DFT results

compound & symmetry & theory & remark & result \\
\hline
InSb3Se2Te4 & Cm & DFT-PBEsol & - & cell volume V 593.8 Å³; number of atoms in the cell 20 \\
ScHfNi10 & Pmmm & DFT-r2SCAN & - & conventional cell volume 149.0 Å³; number of formula units Z 1 \\
NbW$_{2}$Mo$_{3}$ & Cmmm & PET-MAD-S 1.6 (machine-learned potential) & - & conventional cell volume (Z = 2) 193.8 Å³ \\
PuGa$_{2}$ & Fd-3m & DFT-PBEsol & - & cell volume V 444.1 Å³; number of formula units Z 8; volume per atom 18.51 Å³ \\
ZrFeCoAl & F-43m & DFT-r2SCAN & - & conventional cell volume 226.9 Å³; number of atoms in the cell 16 \\
Li$_{6}$Nd(BO$_{3}$)$_{3}$ & P2$_{1}$/c & DFT-r2SCAN & - & unit-cell volume (Z = 4) 781.3 Å³ \\
HgZnTe$_{2}$ & I-42d & Stillinger-Weber (force field) & - & cell volume 494.8 Å³; number of formula units Z 4 \\
GeC$_{7}$ & P-43m & PBE+D3(BJ) & - & volume of the unit cell 56.94 Å³; number of atoms in the cell 8 \\
LaTi$_{2}$Ga$_{2}$ & I4/mmm & PET-OMat-S (machine-learned potential) & - & volume of the conventional unit cell (Z = 2) 214.1 Å³; volume per atom 21.41 Å³ \\
NiMnTe3 & R-3m & r2SCAN+rVV10 & - & unit cell volume (hexagonal axes) 1423 Å³; number of formula units Z 12; volume per atom 23.71 Å³ \\
Ni$_{5}$Fe$_{6}$SiO$_{16}$ & P2/m & DFT-r2SCAN & - & conventional cell volume (28 atoms) 278.9 Å³ \\
Ti$_{4}$ZrV$_{3}$C$_{4}$ & R3m & DFT-HSE06 & - & cell volume (hexagonal axes) 453.6 Å³; number of atoms in the cell 36 \\
Ca2WO5 & C2 & SevenNet-0 (machine-learned potential) & doubtful: it relaxed to a cell whose proportions differ from the given one's by over 8% & unit-cell volume 248.8 Å³; number of formula units Z 2 \\
YZn$_{2}$Ga & Cmcm & DFT-r2SCAN & - & volume of the conventional unit cell 291.1 Å³; number of atoms in the cell 16 \\
WC-type hafnium monosulfide & - & DFT-PBEsol & - & unit-cell volume (Z = 1) 33.28 Å³ \\
ZrNb$_{2}$CN$_{2}$ & I4/mmm & PET-MAD-S 1.6 (machine-learned potential) & - & unit cell volume 137.9 Å³; number of formula units Z 2 \\